Crystal  Space group  Method  Result
MgHf3Mo  Pm-3m  r2SCAN meta-GGA  conventional cell volume (15 atoms) 308.9 Å³
InPbGaF6  P312  PET-MAD-S 1.6 (machine-learned potential)  cell volume V (9 atoms) 166.1 Å³
CaIn2Se4  I422  r2SCAN+D3(BJ)-ATM  unit cell volume (Z = 2) 383.5 Å³
BaLa2MnO6  Cmc2_1  r2SCAN+U  cell volume V (Z = 4) 624.0 Å³; volume per atom 15.60 Å³